{"compound": "La2ZnGa7", "space_group": "P-4m2", "method": "r2SCAN", "E_form [eV atom⁻¹]": -0.57}